Computed values

| Compound | Space group | Case | Theory | Calculated bandgap [eV] | experimental value |
|---|---|---|---|---|---|
| Al6Ba5O14 | Cmc21, #36 | - | HSE06 | 5.4 | - |
| Ag2AsMgSe4 | I-4, #82 | - | r2SCAN+rVV10 | 0.0 | - |
| AlPSi | R3m, #160 | - | DD-RSH-CAM | 1.8 | - |
| tetragonal BaTiO3 | P4mm | - | vdW-DF-cx | 1.9 | band gap = 3.3 eV (n-type) |
| Mg2STe | P3m1, #156 | P = 2 GPa | GAM | 1.7 | - |
| PbS | R3m, #160 | - | revTPSS | 1.6 | PbS (rock salt): band gap = 0.4 eV (end member of PbS-SrS alloy series) |
| Mn3O4Sr | C2/c, #15 | - | r2SCAN+U | 1.6 | - |
| O6RbTe2Y | Pnma, #62 | at the r2SCAN geometry | HSE06 | 4.3 | - |
| Cl8Rb2TlU | P2/m, #10 | - | r2SCAN+U | 0.5 | - |
| SnGe2C | R3m | at 4 GPa | HSE06 | 0.0 | - |
| Ra2NpCmO6 | C2/m, #12 | - | HSE06 | 3.0 | - |
| GaSbSe | Cm | - | HSE06 | 1.8 | - |
| rock-salt CaO | Fm-3m | +2% biaxial strain in the (110) plane, other dimensions held | mBJ | 5.2 | unstrained CaO (NaCl type, Fm-3m): band gap = 7.0 eV (approximate value) |
| BaCu2S4Sn | I222, #23 | P = 4 GPa | HSE06 | 1.7 | BaCu2S4Sn (P31) at ambient pressure: band gap = 1.9 eV |
| C7H7NO2Se4 | P21/c, #14 | - | revM06 | 3.8 | - |
| Bi2In3P | P4/mmm, #123 | - | MS-PBEl | 0.0 | - |